Calculated properties

## potassium disulfide (K2S2) (P63/mmc, no. 194)
r2SCAN+rVV10 results
energy above hull: 8 meV/atom
cohesive energy: 3.11 eV/atom
density: 2.03 g/cm³
lab value: K2S2 (P-62m): density 1.973 g/cm³

## technetium tetrabromide (TcBr4) (P2/c, no. 13)
r2SCAN+rVV10 results
energy above hull: 0.0 meV/atom
cohesive energy: 3.08 eV/atom
density: 4.82 g/cm³

## Cd2Ga3CrO8 (R-3m, no. 166)
r2SCAN+U results
energy above hull: 0.0 meV/atom
density: 6.37 g/cm³

## Ba8Sb5Br (I-4, no. 82)
r2SCAN+rVV10 results
energy above hull: 0.0 meV/atom
cohesive energy: 3.86 eV/atom
density: 5.24 g/cm³
formation energy with spin-orbit coupling: -1.485 eV/atom

## C30H18F12N6P2RhS6 (C2/m, no. 12)
r2SCAN+rVV10 results
energy above hull: 256 meV/atom
cohesive energy: 5.08 eV/atom
density: 2.03 g/cm³

## Sr3Fe2IrO9 (P-3m1)
r2SCAN+U results
energy above hull: 0.0 meV/atom
density: 6.41 g/cm³
formation energy with spin-orbit coupling: -2.210 eV/atom

## Cs5AsS4Cl2 (Amm2, no. 38)
r2SCAN+rVV10 results
energy above hull: 80 meV/atom
cohesive energy: 3.27 eV/atom
density: 3.37 g/cm³

## Y5O4(SeO3)2Br3 (C2/m)
r²SCAN results
energy above hull: 0.0 meV/atom
cohesive energy: 5.65 eV/atom
density: 4.96 g/cm³

## CsTl2AgBr4 (Cmcm, no. 63)
r2SCAN+rVV10 results
energy above hull: 41 meV/atom
cohesive energy: 2.89 eV/atom
density: 5.53 g/cm³
formation energy with spin-orbit coupling: -1.026 eV/atom

## K2MnInCl6 (P-1, no. 2)
r2SCAN+U+rVV10 results
energy above hull: 66 meV/atom
density: 2.81 g/cm³

## NaSm2US6 (R3, no. 146)
r2SCAN+rVV10 results
remark: 4f levels left out
energy above hull: 78 meV/atom
density: 4.84 g/cm³
net moment without 4f moments: 0.00 μB per formula unit

## Gd(OH)2Cl (Pnma)
r2SCAN+rVV10 results
energy above hull: 0.0 meV/atom
cohesive energy: 4.99 eV/atom
density: 5.25 g/cm³

## C2H5Cd2N5O8S2 (P-1, no. 2)
r2SCAN+rVV10 results
energy above hull: 81 meV/atom
cohesive energy: 4.33 eV/atom
density: 3.45 g/cm³

## alpha-dinitrogen tetroxide
r2SCAN+rVV10 results
energy above hull: 0.0 meV/atom
cohesive energy: 3.73 eV/atom
density: 2.09 g/cm³
lab value: density 1.979 g/cm³ (solid, 78 K)

## Tl3Mn2VF9 (P-3m1, no. 164)
r2SCAN+U results
energy above hull: 1 meV/atom
density: 6.93 g/cm³
formation energy with spin-orbit coupling: -2.549 eV/atom

## K4Tl3AuO8 (C2/m, no. 12)
r²SCAN results
energy above hull: 41 meV/atom
cohesive energy: 3.31 eV/atom
density: 7.13 g/cm³
formation energy with spin-orbit coupling: -1.063 eV/atom

## C13H13N (P21, no. 4)
r2SCAN+rVV10 results
energy above hull: 121 meV/atom
cohesive energy: 5.07 eV/atom
density: 1.34 g/cm³

## CuMg30NiO32 (P4/mmm)
r2SCAN+U results
energy above hull: 10 meV/atom
density: 3.81 g/cm³

## SrPtP (Pmc21, no. 26)
r²SCAN results
energy above hull: 18 meV/atom
cohesive energy: 4.86 eV/atom
density: 7.97 g/cm³
formation energy with spin-orbit coupling: -1.224 eV/atom

## FrTmO2 (P63/mmc, no. 194)
r²SCAN results
remark: 4f levels left out
energy above hull: 64 meV/atom
density: 9.50 g/cm³
formation energy with spin-orbit coupling: -2.836 eV/atom

## C19H14N2O3 (P-1)
r2SCAN+rVV10 results
energy above hull: 209 meV/atom
cohesive energy: 5.33 eV/atom
density: 1.51 g/cm³

## Hg2SiO4 (Fddd)
r2SCAN+rVV10 results
energy above hull: 11 meV/atom
cohesive energy: 4.08 eV/atom
density: 8.49 g/cm³
formation energy with spin-orbit coupling: -1.550 eV/atom

## Cs6ZnCoO5 (Cm)
r2SCAN+U+rVV10 results
energy above hull: 8 meV/atom
density: 5.15 g/cm³

## C30H20Co2N6O8 (P-1, no. 2)
r2SCAN+rVV10 results
energy above hull: 195 meV/atom
cohesive energy: 5.40 eV/atom
density: 1.85 g/cm³

## AlSiP (P3m1, no. 156)
r²SCAN results
energy above hull: 58 meV/atom
cohesive energy: 4.32 eV/atom
density: 2.32 g/cm³

## Rb2BaPt2(CN)8 (P4/mmm, no. 123)
r²SCAN results
energy above hull: 39 meV/atom
cohesive energy: 5.72 eV/atom
density: 3.53 g/cm³
formation energy with spin-orbit coupling: -0.280 eV/atom

## SrEuBr4 (P2/m, no. 10)
r2SCAN+rVV10 results
energy above hull: 57 meV/atom
cohesive energy: 4.03 eV/atom
density: 4.40 g/cm³

## Pr3Si2S8Br (C2/c, no. 15)
r²SCAN results
remark: 4f levels left out
energy above hull: 0.0 meV/atom
density: 4.02 g/cm³
lab value: density 4.168 g/cm³ (single crystal, X-ray density)

## Re3Te4Cl (P-1, no. 2)
r2SCAN+rVV10 results
energy above hull: 0.0 meV/atom
cohesive energy: 4.73 eV/atom
density: 9.02 g/cm³
formation energy with spin-orbit coupling: -0.278 eV/atom

## shandite-type Co3InSnS2
r²SCAN results
energy above hull: 34 meV/atom
cohesive energy: 4.01 eV/atom
density: 7.32 g/cm³
formation energy with spin-orbit coupling: -0.328 eV/atom

## AgCoF4 (C2/m, no. 12)
r2SCAN+U results
energy above hull: 29 meV/atom
density: 4.96 g/cm³

## RbPO2F2 (Pnma)
r²SCAN results
energy above hull: 0.0 meV/atom
cohesive energy: 4.64 eV/atom
density: 3.08 g/cm³